Simulation summary

According to a dielectric-dependent hybrid + spin-orbit coupling, β-(Al$_{x}$Ga$_{1-x}$)$_{2}$O$_{3}$ (x = 0.125)/β-(Al$_{x}$Ga$_{1-x}$)$_{2}$O$_{3}$ (x = 0.625), (010) orientation, at the in-plane lattice constant of β-Al$_{0.25}$Ga$_{1.75}$O$_{3}$ (remark: this method failed a lab check: barrier for holes) has a hole barrier from the first layer into the second of 0.103 eV.
At the r²SCAN+rVV10 level, NaSn$_{2}$Cl$_{5}$ in No. 58 shows an electrons per atom (filled shells, Sn 5s) of 1.9, a band centre from the valence band top (filled shells, Sn 5s) of -4.36 eV, an electrons per atom (filled shells, Sn 5p) of 1.4, an electrons per atom (filled shells, Cl 3p) of 5.5 and a band centre from the valence band top (filled shells, Cl 3p) of -2.35 eV.
According to PBEsol, Ga2B3N5 in Cm (+0.75% biaxial strain in the (010) plane) has a mean electron mass of 0.44 electron masses.
According to r²SCAN+rVV10 with HSE06 band edges, monolayer SnSe supported on Ti (10$\bar{1}$1) (remark: the sheet didn't stay whole; this method failed a lab check: a barrier's change between two contacts, against spectra) has an electron barrier of 0.561 eV and a hole barrier of 0.984 eV.
According to r²SCAN+rVV10, a hexagonal Ti$_{2}$AlC (0001)/hexagonal GaN (10$\bar{1}$0) stack (remark: this method failed a lab check: work of separation) has a work of separation of 4.02 J/m².
At the r²SCAN+U level, Sr2GeVO6 in I4/mmm shows a shear modulus of 121 GPa and a Young's modulus of 297 GPa.
According to r²SCAN+rVV10, Cs$_{2}$HgBr in No. 63 has a width of hyperbolic range of 1.13 eV and a mean interband ε2 from 800 to 2500 nm of 2.8.
According to r2SCAN, Cd$_{5}$BeS$_{4}$Se$_{2}$ in No. 25 has a lowest optical phonon at the zone centre (negative if imaginary) of 33.51 cm⁻¹, a mean electronic relative permittivity of 5.733 and a long-wavelength refractive index (mean over directions) of 2.394.
According to HSE06, Ni$_{2}$AgCu$_{3}$ in No. 123 has a theoretical band gap of 0.0 eV.
According to r2SCAN, Y$_{6}$Au$_{2}$Zn in No. 71 has an energy of formation of -0.5 eV per atom.
According to r²SCAN+rVV10, KLaSiSe$_{4}$ in No. 4 (evaluated at temperature T = 600 K) has a cubic forces at classical thermal displacements percent of harmonic of 27, a four phonon percent of heat carrying phonons scattering of 18 and a tunnelling percent of conductivity of 43.
According to HSE06, the (10-10) surface plane of 2H-barium nickelate (terminated by Ba over O, from the bulk band edges) has a surface ionization energy of 5.2 eV.